DFT results

Formula; Symmetry; Functional; Largest sphere-integrated Fe moment magnitude [μB]; Largest sphere-integrated Cr moment magnitude [μB]
FeCrF5; P-1, triclinic; HSE06 hybrid DFT; 3.41; 2.41